C(0001) (P63/mmc)/InSb(110) (F-43m)
functional: r²SCAN+rVV10
shortest interfacial contact distance: 3.61 Å
potential step due to the interface dipole: -0.250 eV

ScAl2CON in R-3m
functional: AFQMC on cohesion (with the RPA's size correction)
AFQMC atomization energy per atom: 6.19 eV per atom
correlation share of E_coh: 32 %

AgCd2GaSe4 in I-42m
functional: r²SCAN+rVV10
hull distance: 2 meV/atom
cohesive energy: 3.08 eV per atom
ρ_calc: 5.65 g/cm³
measured: AgCd2GaSe4 (orthorhombic wurtzite superstructure): density 5.763 g/cm³ (calculated from lattice parameters)

uranium nitride chloride in P4/nmm
functional: HSE06
net magnetization: 0.67 μB/atom

Ca5Mg4In4 in I4/m
functional: r2SCAN
shear elastic modulus: 13.9 GPa
Young's modulus: 36.9 GPa
Poisson's ratio: 0.33
ρ_calc: 3.37 g/cm³
B: 35.7 GPa
universal elastic anisotropy (AU): 4.1

Sc9Sn2N8 in P-3m1, (0001) surface plane
functional: r²SCAN+rVV10
surface formation energy: 0.86 J m-2

LiY2C3O9F in P-6m2
functional: PBEsol
B0: 115 GPa

Sc8AgGa2 in C2/m
functional: r2SCAN
elastic stiffness constant C46: 1.0 GPa

Ni5SiS2 in I4/mmm
functional: r²SCAN+rVV10
principal EFG component Vzz at the Si site: -0.47 ×10²¹ V/m²
ηQ(Si): 0.00
principal EFG component Vzz at the S site: -2.37 ×10²¹ V/m²
ηQ(S): 0.00
magnitude of e²qQ/h at the S site: 3.97 MHz
S NQR frequency ν_NQR (highest line): 1.99 MHz

MgCu4Au5 in P4/mmm
functional: r2SCAN
Cu–Au nearest-neighbor distance: 2.66 Å
Mg–Au nearest-neighbor distance: 2.81 Å

La4B2N5 in C2/m
functional: r2SCAN
elastic stiffness constant C44: 61.2 GPa
elastic stiffness constant C55: 93.6 GPa
elastic stiffness constant C66: 61.8 GPa
elastic stiffness constant C15: -0.8 GPa
elastic stiffness constant C25: -7.7 GPa
elastic stiffness constant C35: 19.5 GPa

TaRhPtCu in I-4m2
functional: r2SCAN
average interband ε₂ between 800 and 2500 nm: 15

Mg2NiWO6 in R3
functional: r²SCAN+U
specific heat at constant volume at 298 K: 0.478 J g⁻¹ K⁻¹

Ca2AgAu4Ge3 in P-4m2
functional: r2SCAN
CIE 1976 lightness: 79
colour parameter a*: 0.00
yellowness (b*): 7
CIE 1976 a,b chroma: 7

Pb7Si in P-4m2
functional: SevenNet-0 (machine-learned potential)
remark: doubtful: it relaxed to a cell whose proportions differ from the given one's by over 8%
E_form: 0.35 eV per atom

Sr2Fe2OS2H2 in I4/mmm
functional: PBEsol+DMFT
highest long-lived on-site d-electron moment in the paramagnetic (PM) phase: 3.786 μB
max. instantaneous d moment: 3.817 μB

rubidium peroxide in Cmce
functional: r2SCAN
E_form: -1.12 eV per atom
measured: Rb2O2 (Immm): formation enthalpy -472 kJ/mol (298 K)

Sr2GaIrO6 in C2/m
functional: r2SCAN
volume: 11.9 Å³ per atom

ScTiSbO6 in P-31c, v_Sb defect, in the growth that favours it most
functional: r²SCAN with HSE06 band edges
formation energy (charge +3, Fermi level at VBM): 3.42 eV
formation energy (charge +2, Fermi level at VBM): 4.97 eV
formation energy (charge 0, Fermi level at VBM): 6.63 eV
formation energy (charge -2, Fermi level at VBM): 10.42 eV
formation energy (charge -3, Fermi level at VBM): 12.41 eV
formation energy (charge -5, Fermi level at VBM): 16.84 eV

V12CrSn3 in Pmmm
functional: r2SCAN
E_form: -0.07 eV per atom

Pd2Ag5 in C2/c, (001) surface plane, 7.3 Å film
functional: PBEsol
surface formation energy: 1.45 J m-2

Hf4RhIr2 in R-3m
functional: r2SCAN
energy width ΔE of the hyperbolic window: 0.00 eV
average interband ε₂ between 800 and 2500 nm: 23

MgAu2In in Pm
functional: r2SCAN
average Bader volume of Mg: 6.4 Å3
average Bader volume of Au: 26.8 Å3
average Bader volume of In: 18.5 Å3

Pd2CuP in Pnma
functional: r2SCAN
optical dielectric constant (real part, 633 nm): -2.2
imaginary part of the dielectric function at 633 nm: 14

YZrPSe in R3m
functional: HSE06
density of states N(E) averaged over approximately EF ± 0.4 eV: 0.253 states/eV per atom

Ti3VC3 in Cmcm
functional: HSE06
density of states N(E) averaged over approximately EF ± 0.4 eV: 0.332 states/eV per atom

kesterite Cu2ZnGeS4 in I-4, electrons
functional: HSE06 + SOC
Seebeck coefficient at room temperature and a carrier concentration of 1e+18 cm⁻³: -310 μV K⁻¹
Seebeck coefficient at room temperature and a carrier concentration of 1e+19 cm⁻³: -145 μV K⁻¹
Seebeck coefficient at room temperature and a carrier concentration of 1e+20 cm⁻³: -85 μV K⁻¹
Seebeck coefficient at room temperature and a carrier concentration of 1e+21 cm⁻³: -29 μV K⁻¹

BeCd2ZnSe4 in R3m
functional: r2SCAN
directionally averaged hole effective mass (harmonic mean): 0.339 mₑ

Sc6RhAg5 in Cmmm
functional: r2SCAN
volume: 19.3 Å³ per atom

NbAlC in P4/nmm, (110) surface plane, 11.1 Å film
functional: r2SCAN
nearest-neighbor distance averaged over all atoms: 2.074 Å
distance between the top and bottom atomic planes of the slab: 9.155 Å
minimum nearest-neighbour distance: 2.010 Å

diopside (calcium magnesium metasilicate), Si_Mg defect, in the growth that favours it most
functional: r²SCAN with HSE06 band edges
remark: further charges may be stable
formation energy (charge +2, Fermi level at VBM): -6.05 eV
formation energy (charge 0, Fermi level at VBM): 4.48 eV

AlB2-type MgB2 in P6/mmm
functional: r²SCAN+rVV10
elastic tensor component C33: 282 GPa
elastic tensor component C44: 76.9 GPa
elastic tensor component C66: 198 GPa